Simulation summary

tetragonal Ag8As (silver arsenide) [#139] was studied in DFT-r2SCAN, where its As-site Vzz equals -8.04 ×10²¹ V/m², its arsenic electric field gradient (EFG) asymmetry parameter equals 0.00, its size of the As NMR quadrupolar coupling CQ equals 60.4 MHz and its max. NQR freq. (As) equals 30.2 MHz.
The arsenic-arsenic pair (As_Ge–As_Ge) in Ge was studied in DFT-r2SCAN, where its double donor level (2+/+) above Ev equals 0.07 eV and its donor level (+/0) above Ev equals 0.32 eV.
orthorhombic ordered Sn0.125Ge0.625Si0.25 [#35] (+1.5% (001) biaxial strain) was studied in PET-OMat-S (machine-learned potential) (remark: without LO-TO splitting), where its highest optical phonon frequency at Γ equals 354 cm⁻¹.
triclinic C10H6N6O3 [#2] was studied in r2SCAN+rVV10, where its elastic stiffness C24 equals 3.6 GPa, its elastic stiffness C25 equals 1.0 GPa, its elastic stiffness C26 equals 4.7 GPa, its elastic stiffness C34 equals 4.0 GPa, its elastic stiffness C35 equals -1.2 GPa and its elastic stiffness C36 equals 0.5 GPa.
Within r2SCAN+rVV10, orthorhombic AsGaO4 [#74] is found to have a bulk modulus of 116 GPa.
tetragonal intermetallic Sc4PtAuAg6 [#107] was studied in DFT-r2SCAN, where its mean atomic volume equals 18.3 Å3/atom.
Within DFT-r2SCAN, a-Co73B20Zr7 (remark: a learned potential made the glass) is found to have a mass density of 8.17 g/cc.
Within DFT-r2SCAN, tetragonal intermetallic Au2CuGa [#123] is found to have a minimum Au–Cu interatomic distance of 2.73 Å and a minimum Au–Ga interatomic distance of 2.73 Å.
Within DFT-r2SCAN, tetragonal intermetallic Fe2IrGa [#123] is found to have a μ0M of 1.35 T and a spin polarization P at the Fermi energy of -60 %.
Within r2SCAN+rVV10 with HSE06 band edges, a vacancy on the cadmium sublattice in cubic ordered CdTe0.75Se0.25 [#215] is found to have a transition level (2+/0) above Ev of 0.15 eV, a transition level (2+/0) below Ec of 1.29 eV, a double acceptor level (-/2-) above Ev of 0.69 eV and a double acceptor level (-/2-) below Ec of 0.76 eV.
tetragonal intermetallic La9InAl2 [#123] was studied in DFT-r2SCAN, where its heat of formation equals -0.28 eV atom⁻¹.
monoclinic intermetallic Mg4IrBi [#15] was studied in DFT-r2SCAN, where its minimum Mg–Ir interatomic distance equals 2.62 Å and its minimum Mg–Bi interatomic distance equals 3.01 Å.
tetragonal AgBSe2 [#122] was studied in r2SCAN+rVV10, where its theoretical Eg^dir equals 2.06 eV.
rhombohedral NiCuCl6 (nickel copper chloride) [#148] was studied in DFT-r2SCAN, where its a-axis lattice constant equals 5.898 Å, its c-axis length equals 15.79 Å, its ρ equals 3.508 g/cc and its average nearest-neighbour interatomic distance equals 2.268 Å.
the (01-15) rhombohedral Ba2CaO6Si2 surface [#166] (top layer BaO, then SiO2) was studied in DFT-r2SCAN, where its vacuum work function equals 3.02 eV.
Within DFT-r2SCAN, the (010) surface of Ca4Ni2Zn3 [C2/m] (ending in Ca4Ni2Zn3 over Ca4Ni2Zn3) is found to have an outward relaxation of surface Ca atoms relative to the slab center of 0.16 Å, an outward relaxation of surface Ni atoms relative to the slab center of -0.29 Å and an outward relaxation of surface Zn atoms relative to the slab center of -0.15 Å.